Calculated properties

compound	symmetry	functional	remark	result
MgB$_2$C$_2$	Pnnm, No. 58	r2SCANh	-	conventional cell volume 91.60 Å³; number of formula units Z 2
Zr$_3$Ti$_2$Ag	P4/mmm, No. 123	PET-OMat-S (machine-learned potential)	-	conventional cell volume (6 atoms) 121.5 Å³
α-nickel(II) molybdate	C2/m, No. 12	MACE-MPA-0 (machine-learned potential)	-	conventional cell volume (Z = 8) 614.7 Å³
Hf$_3$ZrCN$_3$	Immm, No. 71	PET-MAD-S 1.6 (machine-learned potential)	-	conventional cell volume 192.0 Å³; number of formula units Z 2; volume per atom 12.00 Å³
Pb2Si3C3Sn2	R3m	r²SCAN	-	conventional cell volume (hexagonal axes, Z = 3) 604.4 Å³
Ca3La3Sn2	Pmmm	PET-MAD-S 1.6 (machine-learned potential)	-	conventional cell volume 254.6 Å³; number of formula units Z 1
K$_4$Sr$_4$AsPBi$_2$	I4mm, No. 107	HSEsol	-	conventional cell volume 964.8 Å³; number of atoms in the cell 24; volume per atom 40.20 Å³
SrRhSi	P4/nmm, No. 129	PET-OMat-S (machine-learned potential)	-	conventional cell volume (6 atoms) 147.0 Å³
BaHgAsF	P4/nmm, No. 129	PBEsol	-	conventional cell volume (8 atoms) 182.1 Å³; volume per atom 22.76 Å³
iron diboride	Pnma, No. 62	r²SCAN	-	conventional cell volume 84.84 Å³; number of atoms in the cell 12
W$_2$NiAl$_3$	R$\bar{3}$m, No. 166	EAM (force field)	doubtful: it relaxed to a cell whose proportions differ from the given one's by over 8%	conventional cell volume (hexagonal axes, 18 atoms) 274.9 Å³
Ga$_4$NP$_2$Sb	Fmm2, No. 42	HSE06	doubtful: the cell may not be fully relaxed	conventional cell volume 617.2 Å³; number of atoms in the cell 32
Mg$_2$PdZn	P4/mmm, No. 123	revTPSS	-	conventional cell volume (4 atoms) 65.22 Å³
Heusler Co$_2$TiGa	-	r²SCAN	-	conventional cell volume (16 atoms) 196.8 Å³
ZnNiP	F$\bar{4}$3m, No. 216	r²SCAN	-	conventional cell volume (12 atoms) 163.0 Å³
BaAgO$_2$	P4/mmm, No. 123	PBEsol	-	conventional cell volume 65.10 Å³; number of atoms in the cell 4
MnFe$_7$B$_4$	Cmm2, No. 35	MACE-MPA-0 (machine-learned potential)	-	conventional cell volume (Z = 2) 214.9 Å³
Pd$_2$Al	C2/m, No. 12	r²SCAN	-	conventional cell volume 173.2 Å³; number of formula units Z 4
Sn$_2$OFBr	Cmme, No. 67	r²SCAN	-	conventional cell volume 409.7 Å³; number of formula units Z 4; volume per atom 20.48 Å³
CsAgO$_2$	C2/c, No. 15	MS1	-	conventional cell volume (Z = 4) 404.3 Å³
spinel cadmium dichromium tetraoxide	Fd$\bar{3}$m, No. 227	PBEsol	-	conventional cell volume (56 atoms) 630.1 Å³; volume per atom 11.25 Å³
PoSe$_3$	Im$\bar{3}$m, No. 229	PBEsol	-	conventional cell volume 201.4 Å³; number of atoms in the cell 8
MnIr2	Cmmm	MACE-MPA-0 (machine-learned potential)	-	conventional cell volume 167.6 Å³; number of atoms in the cell 12
AuBS$_2$	I$\bar{4}$2d, No. 122	SevenNet-0+D3(BJ) (machine-learned potential)	-	conventional cell volume (16 atoms) 246.9 Å³
Y2Se3	P-3m1	PBEsol	-	conventional cell volume 129.0 Å³; number of atoms in the cell 5
HfNbCu$_2$	P4mm, No. 99	r²SCAN	-	conventional cell volume 1254 Å³; number of formula units Z 20; volume per atom 15.67 Å³
TlAlTe$_2$	I$\bar{4}$2d, No. 122	r2SCAN+rVV10	-	conventional cell volume (16 atoms) 538.6 Å³
Ca2NdIn	Fm-3m, cubic	PBE	-	conventional cell volume (16 atoms) 521.3 Å³
sphene (calcium titanosilicate)	C2/c, No. 15	HSE06	-	conventional cell volume 368.3 Å³; number of formula units Z 4; volume per atom 11.51 Å³
RbLaVO$_4$	P4/nmm, No. 129	PBE+U	-	conventional cell volume (Z = 2) 211.8 Å³
HfZr2TaSi4	Pmmm	PBE	-	conventional cell volume (8 atoms) 139.6 Å³
Nb$_4$GaSb$_2$	I4/mcm, No. 140	PET-OMat-S (machine-learned potential)	-	conventional cell volume (Z = 4) 554.9 Å³